Computed values

| Crystal | Symmetry | Theory | Result |
|---|---|---|---|
| orthorhombic La3GaTe6 | Cmc21, No. 36 | r2SCAN+rVV10 | energy above hull 52 meV/atom; cohesive energy 4.54 eV/atom; density 5.81 g/cm³; formation energy with spin-orbit coupling -1.462 eV/atom |
| Rb3PdBr6 | P21/c | r2SCAN+rVV10 | energy above hull 74 meV/atom; cohesive energy 2.89 eV/atom; density 4.02 g/cm³ |
| triclinic La2CoRuO8 | P-1, No. 2 | r2SCAN+U | energy above hull 141 meV/atom; density 6.11 g/cm³ |
| C4H11NO3S | P21/c | r2SCAN+rVV10 | energy above hull 95 meV/atom; cohesive energy 4.15 eV/atom; density 1.54 g/cm³ |
| CuGa5Te8 | P-42m | r2SCAN+rVV10 | energy above hull 7 meV/atom; cohesive energy 3.17 eV/atom; density 5.72 g/cm³; formation energy with spin-orbit coupling -0.355 eV/atom |
| hexagonal BaYZn3GaO7 | P63mc, No. 186 | DFT (r2SCAN) | energy above hull 0.0 meV/atom; cohesive energy 4.97 eV/atom; density 5.60 g/cm³ |
| triclinic Rb2USi4O12 | P-1, No. 2 | DFT (r2SCAN) | energy above hull 0.0 meV/atom; cohesive energy 6.14 eV/atom; density 3.97 g/cm³; formation energy with spin-orbit coupling -3.008 eV/atom |
| monoclinic K3Cd2SbO6 | C2/m, No. 12 | DFT (r2SCAN) | energy above hull 0.0 meV/atom; cohesive energy 3.64 eV/atom; density 5.28 g/cm³; formation energy with spin-orbit coupling -1.612 eV/atom |